At the r²SCAN+rVV10 level, AsSBr [P21/c] shows a V_zz(As) of -18.1 ×10²¹ V/m², a η_Q(As) of 0.58, an As quadrupolar coupling constant C_Q (absolute value) of 136 MHz, a position of the highest-frequency peak in the arsenic NQR spectrum of 71.6 MHz, a V_zz(S) of -16.2 ×10²¹ V/m² and a η_Q(S) of 0.66.
At the r²SCAN+rVV10 level, C32H32N6O2 [P-1] shows a V_zz(O) of 15.1 ×10²¹ V/m², a η_Q(O) of 0.59, an O quadrupolar coupling constant C_Q (absolute value) of 9.33 MHz and a position of the highest-frequency peak in the oxygen NQR spectrum of 2.64 MHz.
At the r²SCAN level, MgCuSi [P4/nmm] shows a V_zz(Mg) of -0.86 ×10²¹ V/m², a η_Q(Mg) of 0.00, a Mg quadrupolar coupling constant C_Q (absolute value) of 4.15 MHz, a position of the highest-frequency peak in the magnesium NQR spectrum of 1.24 MHz, a V_zz(Cu) of 0.32 ×10²¹ V/m² and a η_Q(Cu) of 0.00.
According to r²SCAN, Ba2PdSn3 [Fmmm] has a V_zz(Pd) of 8.10 ×10²¹ V/m², a η_Q(Pd) of 0.06, a Pd quadrupolar coupling constant C_Q (absolute value) of 129 MHz and a position of the highest-frequency peak in the palladium NQR spectrum of 38.8 MHz.
At the r²SCAN level, NaYCr2O8 [I-4m2] shows a V_zz(Na) of 0.65 ×10²¹ V/m², a η_Q(Na) of 0.00, a Na quadrupolar coupling constant C_Q (absolute value) of 1.63 MHz, a position of the highest-frequency peak in the sodium NQR spectrum of 0.815 MHz, a V_zz(Y) of 1.70 ×10²¹ V/m² and a η_Q(Y) of 0.00.
According to r²SCAN, La2ZnGa2 [C2/m] has a V_zz(Zn) of 3.16 ×10²¹ V/m², a η_Q(Zn) of 0.55, a Zn quadrupolar coupling constant C_Q (absolute value) of 9.31 MHz and a position of the highest-frequency peak in the zinc NQR spectrum of 2.65 MHz.
At the r²SCAN level, Na3ScF7 [Cm] shows a V_zz(Sc) of -2.12 ×10²¹ V/m², a η_Q(Sc) of 0.12, a Sc quadrupolar coupling constant C_Q (absolute value) of 11.3 MHz and a position of the highest-frequency peak in the scandium NQR spectrum of 2.41 MHz.
At the r²SCAN+rVV10 level, RbFeNbTe3 [P21/m] shows a V_zz(Nb) of -4.59 ×10²¹ V/m², a η_Q(Nb) of 0.46, a Nb quadrupolar coupling constant C_Q (absolute value) of 35.5 MHz and a position of the highest-frequency peak in the niobium NQR spectrum of 5.81 MHz.
According to r²SCAN+rVV10, PdRhSe4 [P2/m] has a V_zz(Rh) of 3.46 ×10²¹ V/m² and a η_Q(Rh) of 0.06.
According to r²SCAN, La2AgC2 [C2/c] has a V_zz(C) of -4.41 ×10²¹ V/m² and a η_Q(C) of 0.03.
According to r²SCAN, CaHf2Rh3 [P4/mmm] has a V_zz(Ca) of -2.92 ×10²¹ V/m², a η_Q(Ca) of 0.00, a Ca quadrupolar coupling constant C_Q (absolute value) of 2.88 MHz, a position of the highest-frequency peak in the calcium NQR spectrum of 0.618 MHz, a V_zz(Hf) of 1.60 ×10²¹ V/m² and a η_Q(Hf) of 0.00.
At the r²SCAN level, Ru4PdGa5 [P4/mmm] shows a V_zz(Pd) of -4.49 ×10²¹ V/m², a η_Q(Pd) of 0.00, a Pd quadrupolar coupling constant C_Q (absolute value) of 71.7 MHz and a position of the highest-frequency peak in the palladium NQR spectrum of 21.5 MHz.
According to r²SCAN, Sc5Zn4In [P4/mmm] has a V_zz(In) of -7.79 ×10²¹ V/m², a η_Q(In) of 0.00, an In quadrupolar coupling constant C_Q (absolute value) of 145 MHz and a position of the highest-frequency peak in the indium NQR spectrum of 24.2 MHz.
At the r²SCAN level, Sr2Pt4Si3Sb [P-4m2] shows a V_zz(Sr) of 2.78 ×10²¹ V/m², a η_Q(Sr) of 0.39, a Sr quadrupolar coupling constant C_Q (absolute value) of 20.5 MHz, a position of the highest-frequency peak in the strontium NQR spectrum of 3.38 MHz, a V_zz(Sb) of -19.7 ×10²¹ V/m² and a η_Q(Sb) of 0.00.
At the r²SCAN+rVV10 level, BiTeAt [P3m1] shows a V_zz(At) of 33.6 ×10²¹ V/m² and a η_Q(At) of 0.00.
According to r²SCAN, HfNiSi3 [Cmmm] has a V_zz(Hf) of -3.50 ×10²¹ V/m², a η_Q(Hf) of 0.18, a Hf quadrupolar coupling constant C_Q (absolute value) of 285 MHz, a position of the highest-frequency peak in the hafnium NQR spectrum of 60.8 MHz, a V_zz(Ni) of 1.28 ×10²¹ V/m² and a η_Q(Ni) of 0.18.
According to r²SCAN, BiTiSbO6 [P-31c] has a V_zz(O) of 6.41 ×10²¹ V/m², a η_Q(O) of 0.88, an O quadrupolar coupling constant C_Q (absolute value) of 3.97 MHz and a position of the highest-frequency peak in the oxygen NQR spectrum of 1.07 MHz.
According to r²SCAN, Sr2CuTaO6 [C2/m] has a V_zz(Sr) of 3.30 ×10²¹ V/m², a η_Q(Sr) of 0.96, a Sr quadrupolar coupling constant C_Q (absolute value) of 24.4 MHz, a position of the highest-frequency peak in the strontium NQR spectrum of 3.74 MHz, a V_zz(Cu) of -19.5 ×10²¹ V/m² and a η_Q(Cu) of 0.03.
At the r²SCAN+rVV10 level, RbPbAsCl6 [P312] shows a V_zz(As) of 0.25 ×10²¹ V/m², a η_Q(As) of 0.00, an As quadrupolar coupling constant C_Q (absolute value) of 1.91 MHz, a position of the highest-frequency peak in the arsenic NQR spectrum of 0.954 MHz, a V_zz(Cl) of 11.7 ×10²¹ V/m² and a η_Q(Cl) of 0.61.
At the r²SCAN level, austinite CaZn(AsO4)(OH) shows a V_zz(As) of 3.09 ×10²¹ V/m², a η_Q(As) of 0.98, an As quadrupolar coupling constant C_Q (absolute value) of 23.3 MHz and a position of the highest-frequency peak in the arsenic NQR spectrum of 13.3 MHz.
According to r²SCAN, Y2Mg3Ag4 [P-3m1] has a V_zz(Y) of 1.11 ×10²¹ V/m² and a η_Q(Y) of 0.00.
At the r²SCAN+rVV10 level, C10H10Br4Cl2N2O2U [P-1] shows a V_zz(N) of 1.78 ×10²¹ V/m², a η_Q(N) of 0.88, a N quadrupolar coupling constant C_Q (absolute value) of 0.881 MHz, a position of the highest-frequency peak in the nitrogen NQR spectrum of 0.854 MHz, a V_zz(U) of 65.6 ×10²¹ V/m² and a η_Q(U) of 0.12.
At the r²SCAN level, LaWMoSi2C [Pmmm] shows a V_zz(C) of 2.59 ×10²¹ V/m² and a η_Q(C) of 0.22.
According to r²SCAN, Ba5Pd2Ga [I4/mcm] has a V_zz(Pd) of -6.78 ×10²¹ V/m², a η_Q(Pd) of 0.32, a Pd quadrupolar coupling constant C_Q (absolute value) of 108 MHz, a position of the highest-frequency peak in the palladium NQR spectrum of 31.8 MHz, a V_zz(Ga) of -1.06 ×10²¹ V/m² and a η_Q(Ga) of 0.00.